NbSi$_{2}$ [#63] ((001) biaxial strain, ε = -1.2%) was studied in MACE-MPA-0 (machine-learned potential), where its lowest optical phonon at the zone centre (negative if imaginary) equals 96.43 cm⁻¹.
BeSe [#136] (uniaxial [001] strain of +2%, laterally clamped) was studied in PBEsol, where its lowest optical phonon at the zone centre (negative if imaginary) equals 39.68 cm⁻¹.
Within PET-MAD-S 1.6 (machine-learned potential), MoO$_{3}$ [#173] is found to have a lowest optical phonon at the zone centre (negative if imaginary) of 141.8 cm⁻¹.
GePb2Te3 [P-3m1] was studied in PBEsol, where its lowest optical phonon at the zone centre (negative if imaginary) equals 24.43 cm⁻¹.
Within HSE06, Nb$_{2}$Li$_{2}$Se$_{3}$S [#156] (-3% axial strain in the [11$\bar{2}$0] direction) is found to have a lowest optical phonon at the zone centre (negative if imaginary) of 47.32 cm⁻¹.
Rh3AsP [I212121] (+2.4% biaxial strain in the (100) plane) was studied in PBEsol, where its lowest optical phonon at the zone centre (negative if imaginary) equals -85.91 cm⁻¹.
Within PBEsol, Al$_{2}$InBN$_{4}$ [#111] (+3.6% axial strain in the [001] direction) is found to have a lowest optical phonon at the zone centre (negative if imaginary) of 202.7 cm⁻¹, a mean lattice thermal conductivity at 300 K of 41.69 W/(m K), a lattice thermal conductivity across the c axis at 300 K of 44.03 W/(m K), a lattice thermal conductivity along the c axis at 300 K of 37.02 W/(m K) and a mean lattice thermal conductivity at 300 K with a single isotope of each element of 42.02 W/(m K).
VNbB$_{8}$ [#12] (under 12 GPa) was studied in CHGNet 0.3.0 (machine-learned potential), where its lowest optical phonon at the zone centre (negative if imaginary) equals 126.7 cm⁻¹.